{"formula": "Pb6Se5", "sg": "C2/m", "xc": "r2SCAN+rVV10", "resistivity times mean free path along worst axis [×10⁻¹⁶ Ω m²]": 173}
{"formula": "Rh2ZnGa", "sg": "P4/mmm", "xc": "DFT-r2SCAN", "resistivity times mean free path along worst axis [×10⁻¹⁶ Ω m²]": 13.0}
{"formula": "Y3Sn5Bi2", "sg": "Cmmm", "xc": "r2SCAN+rVV10", "resistivity times mean free path along worst axis [×10⁻¹⁶ Ω m²]": 38.2}
{"formula": "Y2Pd3Pt3", "sg": "Pmmm", "xc": "DFT-r2SCAN", "resistivity times mean free path along worst axis [×10⁻¹⁶ Ω m²]": 15.1}
{"formula": "Ta3Mn3N", "sg": "I41md", "xc": "DFT-r2SCAN", "resistivity times mean free path along worst axis [×10⁻¹⁶ Ω m²]": 90.7, "spin polarisation of current [%]": 53}
{"formula": "Cu6Au12Ge", "sg": "R-3", "xc": "DFT-r2SCAN", "resistivity times mean free path along worst axis [×10⁻¹⁶ Ω m²]": 17.8}
{"formula": "Ti3RhN", "sg": "Cmcm", "xc": "DFT-r2SCAN", "resistivity times mean free path along worst axis [×10⁻¹⁶ Ω m²]": 43.0}
{"formula": "Nb3V3Ir2", "sg": "Pmm2", "xc": "DFT-r2SCAN", "resistivity times mean free path along worst axis [×10⁻¹⁶ Ω m²]": 14.4}